Calculated properties

With GGA-PBEsol, we obtain for Au3CuGa2 [Pmmn, no. 59] a lowest optical phonon at the zone centre (negative if imaginary) of 42.74 cm⁻¹. Calculations on BaZn2 [Imma] with r2SCAN+SOC yield a density of states within about 0.4 eV of the Fermi level of 0.636 states/eV per atom. With r2SCAN+U, we obtain for O6PbPuSc [P-31c, no. 163] a volume of 15.2 Å³ per atom. With HSE06 hybrid DFT, we obtain for LiSr2GaAs2F2 [P-4m2] a calculated least direct gap of 1.63 eV. Calculations on ZrTi2Ni4As4 [Pm] with r2SCAN meta-GGA yield a bulk modulus of 149 GPa. Calculations on Ga2PSb [P3m1, no. 156] with PET-MAD-S 1.6 (machine-learned potential) yield a volume of 24.4 Å³ per atom. Calculations on hcp Gd with revPBE yield a bulk modulus of 32 GPa. In the lab, Gd (P63/mmc) shows a bulk modulus of 37.9 GPa (hexagonal). With r2SCAN meta-GGA, we obtain for SnTa5 [Cmmm, no. 65] a nearest neighbours (Ta–Ta) of 2.83 Å and a nearest neighbours (Ta–Sn) of 2.89 Å. With r2SCAN+rVV10 with HSE06 band edges, we obtain for 1L-In2Se3-tet/1L-TeO2 (remark: this method failed a lab check: barrier for holes) a hole barrier from the lower sheet into the upper of -1.123 eV. With r2SCAN meta-GGA, we obtain for 9R perovskite BaO3Si an electron effective mass of 0.44 electron masses. Calculations on FeIrNiTi [Pmmm, no. 47] with r2SCAN meta-GGA yield a mean interband ε2 from 800 to 2500 nm of 25. With r2SCAN meta-GGA, we obtain for FePd3Cu2 [P4/mmm] a resistivity times mean free path along worst axis of 16.3 ×10⁻¹⁶ Ω m² and a spin polarisation of current of 59 %. Calculations on PtSSb [Pca2_1, no. 29] with r2SCAN meta-GGA yield an absorption of a small sphere in water (400 to 700 nm) of 13 μm²/μm³ and an absorption of a small sphere in water (700 to 1350 nm) of 5.4 μm²/μm³. Calculations on Au(110) [Fm-3m] grown on SrCuAs(10-10) [P6_3/mmc] with r2SCAN+rVV10 (remark: this method failed a lab check: work of separation) yield a work of separation of 1.86 J/m². Calculations on Cs2SrNb2O7 [C2/m] with r2SCAN meta-GGA yield a formation energy of -2.84 eV per atom. With r2SCAN with HSE06 band edges, we obtain for chlorine incorporated on the oxygen sublattice (ClO) in hexagonal Al2BaO4 [P6_3, no. 173] (6c site at fractional coordinates (0.18, 0.68, 0.74), growth optimized for forming this defect) a formation energy with Fermi level at valence band top (charge +1) of -1.85 eV, a formation energy with Fermi level at valence band top (charge 0) of 3.38 eV and a formation energy with Fermi level at valence band top (charge -1) of 7.33 eV.